DFT results

Formula, Space group, Functional, Result
potassium palladium arsenide (K₂Pd₃As), "R3̄m, rhombohedral", r2SCAN meta-GGA, unscreened Drude plasma energy 3.53 eV; LSPR quality factor −ε′/ε″ (λ = 633 nm) 0.06; solar absorptance αs (opaque) 54 %; visible light transmittance of a 10 nm film 42 %; width of the hyperbolic frequency range 0.00 eV; interband ε2 averaged over 800–2500 nm 16
Zr-Ag-Zn compound Zr₃AgZn₂, "P4/mmm, tetragonal", r2SCAN meta-GGA, unscreened Drude plasma energy 3.22 eV; lowest of the three principal unscreened plasma energies 2.88 eV; energy of the lowest plasmon mode 14.01 eV; LSPR quality factor −ε′/ε″ (λ = 633 nm) 0.12; solar absorptance αs (opaque) 43 %; visible light transmittance of a 10 nm film 24 %
yttrium platinum silicide (YPt₅Si), "P4/mmm, tetragonal", r2SCAN meta-GGA, unscreened Drude plasma energy 4.40 eV; lowest of the three principal unscreened plasma energies 3.41 eV; solar absorptance αs (opaque) 44 %; visible light transmittance of a 10 nm film 15 %; interband ε2 averaged over 800–2500 nm 18
yttrium iridium sulfide (Y₇Ir₂S₂), "Imm2, orthorhombic", r2SCAN meta-GGA, unscreened Drude plasma energy 1.44 eV; lowest of the three principal unscreened plasma energies 0.74 eV; energy of the lowest plasmon mode 14.97 eV; solar absorptance αs (opaque) 52 %; visible light transmittance of a 10 nm film 42 %; width of the hyperbolic frequency range 0.00 eV
Rh-Ir-Sn compound Rh₂IrSn₄, "C2/m, monoclinic", r2SCAN meta-GGA, unscreened Drude plasma energy 4.21 eV; lowest of the three principal unscreened plasma energies 2.60 eV; energy of the lowest plasmon mode 15.67 eV; solar absorptance αs (opaque) 48 %; visible light transmittance of a 10 nm film 29 %; width of the hyperbolic frequency range 0.00 eV
strontium nickel silver arsenide (Sr₂NiAgAs₂), "P6̄m2, hexagonal", r2SCAN meta-GGA, unscreened Drude plasma energy 3.16 eV; lowest of the three principal unscreened plasma energies 0.42 eV; energy of the lowest plasmon mode 12.93 eV; solar absorptance αs (opaque) 61 %; visible light transmittance of a 10 nm film 46 %; width of the hyperbolic frequency range 0.49 eV
hafnium tantalum nitride (Hf₃TaN₂), "Cmcm, orthorhombic", r2SCAN meta-GGA, unscreened Drude plasma energy 4.25 eV; lowest of the three principal unscreened plasma energies 3.28 eV; energy of the lowest plasmon mode 18.84 eV; solar absorptance αs (opaque) 48 %; visible light transmittance of a 10 nm film 33 %; width of the hyperbolic frequency range 0.00 eV
Fe4CoGa, P4/mmm, r2SCAN meta-GGA, unscreened Drude plasma energy 5.58 eV; lowest of the three principal unscreened plasma energies 5.49 eV; energy of the lowest plasmon mode 16.60 eV; LSPR quality factor −ε′/ε″ (λ = 633 nm) 0.11; solar absorptance αs (opaque) 38 %; visible light transmittance of a 10 nm film 24 %
calcium nickel gold germanide (Ca₂Ni₃AuGe₄), "P4̄m2, tetragonal", r2SCAN meta-GGA, unscreened Drude plasma energy 4.83 eV; lowest of the three principal unscreened plasma energies 3.22 eV; energy of the lowest plasmon mode 15.40 eV; LSPR quality factor −ε′/ε″ (λ = 633 nm) 0.59; solar absorptance αs (opaque) 36 %; visible light transmittance of a 10 nm film 39 %
gold antimonide (AuSb₃), "R3̄m, rhombohedral", r2SCAN+rVV10, unscreened Drude plasma energy 8.95 eV; lowest of the three principal unscreened plasma energies 8.74 eV; energy of the lowest plasmon mode 15.49 eV; LSPR quality factor −ε′/ε″ (λ = 633 nm) 2.1; solar absorptance αs (opaque) 12 %; visible light transmittance of a 10 nm film 14 %
Ca-Sc-Ga compound CaSc₂Ga₆, "P6/mmm, hexagonal", r2SCAN meta-GGA, unscreened Drude plasma energy 4.79 eV; lowest of the three principal unscreened plasma energies 4.21 eV; energy of the lowest plasmon mode 14.52 eV; solar absorptance αs (opaque) 42 %; visible light transmittance of a 10 nm film 18 %; width of the hyperbolic frequency range 0.00 eV
Mg-Ru-Zn compound MgRuZn₂, "P4/mmm, tetragonal", r2SCAN meta-GGA, unscreened Drude plasma energy 5.25 eV; lowest of the three principal unscreened plasma energies 4.45 eV; energy of the lowest plasmon mode 15.27 eV; solar absorptance αs (opaque) 46 %; visible light transmittance of a 10 nm film 39 %; width of the hyperbolic frequency range 0.00 eV
Sr-Mg-Ni compound Sr₂MgNi₂, "Immm, orthorhombic", r2SCAN meta-GGA, unscreened Drude plasma energy 3.87 eV; lowest of the three principal unscreened plasma energies 3.11 eV; energy of the lowest plasmon mode 6.86 eV; LSPR quality factor −ε′/ε″ (λ = 633 nm) 0.26; solar absorptance αs (opaque) 42 %; visible light transmittance of a 10 nm film 30 %
Sc₄CuC₂S, "P6̄m2, hexagonal", r2SCAN meta-GGA, unscreened Drude plasma energy 2.35 eV; lowest of the three principal unscreened plasma energies 1.02 eV; energy of the lowest plasmon mode 1.29 eV; optical transparency window width ΔE above the plasmon 0.00 eV; solar absorptance αs (opaque) 57 %; visible light transmittance of a 10 nm film 24 %
Y₄As₂PTe, "P2/m, monoclinic", r2SCAN+rVV10, unscreened Drude plasma energy 3.80 eV; lowest of the three principal unscreened plasma energies 3.69 eV; energy of the lowest plasmon mode 1.12 eV; optical transparency window width ΔE above the plasmon 0.31 eV; solar absorptance αs (opaque) 63 %; visible light transmittance of a 10 nm film 48 %
Mg-Ag-In compound Mg₈Ag₆In, "R3̄, rhombohedral", r2SCAN meta-GGA, unscreened Drude plasma energy 5.54 eV; lowest of the three principal unscreened plasma energies 5.48 eV; energy of the lowest plasmon mode 8.80 eV; LSPR quality factor −ε′/ε″ (λ = 633 nm) 0.91; solar absorptance αs (opaque) 26 %; visible light transmittance of a 10 nm film 30 %
strontium palladium phosphide (SrPd₄P₂), "P4₂/mnm, tetragonal", r2SCAN meta-GGA, unscreened Drude plasma energy 3.60 eV; lowest of the three principal unscreened plasma energies 3.04 eV; energy of the lowest plasmon mode 16.00 eV; LSPR quality factor −ε′/ε″ (λ = 633 nm) 0.45; solar absorptance αs (opaque) 42 %; visible light transmittance of a 10 nm film 36 %
lanthanum palladium telluride (La₄Pd₃Te₈), "P4̄m2, tetragonal", r2SCAN+rVV10, unscreened Drude plasma energy 4.52 eV; lowest of the three principal unscreened plasma energies 0.21 eV; energy of the lowest plasmon mode 14.91 eV; solar absorptance αs (opaque) 52 %; visible light transmittance of a 10 nm film 29 %; width of the hyperbolic frequency range 0.90 eV
yttrium ruthenium rhodium boride (YRu₂RhB), "P4/mmm, tetragonal", r2SCAN meta-GGA, unscreened Drude plasma energy 4.66 eV; lowest of the three principal unscreened plasma energies 3.96 eV; energy of the lowest plasmon mode 7.67 eV; solar absorptance αs (opaque) 46 %; visible light transmittance of a 10 nm film 28 %; width of the hyperbolic frequency range 0.00 eV
Tm2Ni21B6, Fm-3m, r2SCAN meta-GGA, unscreened Drude plasma energy 2.79 eV; energy of the lowest plasmon mode 11.17 eV; LSPR quality factor −ε′/ε″ (λ = 633 nm) 0.24; solar absorptance αs (opaque) 39 %; visible light transmittance of a 10 nm film 28 %; interband ε2 averaged over 800–2500 nm 53
SrMgZnAl2, Imm2, r2SCAN meta-GGA, unscreened Drude plasma energy 5.13 eV; lowest of the three principal unscreened plasma energies 4.87 eV; energy of the lowest plasmon mode 11.92 eV; LSPR quality factor −ε′/ε″ (λ = 633 nm) 0.01; solar absorptance αs (opaque) 40 %; visible light transmittance of a 10 nm film 20 %
strontium rhodium boride (SrRh₂B₂), "I4/mmm, tetragonal", r2SCAN meta-GGA, unscreened Drude plasma energy 2.52 eV; lowest of the three principal unscreened plasma energies 1.90 eV; energy of the lowest plasmon mode 13.65 eV; solar absorptance αs (opaque) 57 %; visible light transmittance of a 10 nm film 39 %; width of the hyperbolic frequency range 0.00 eV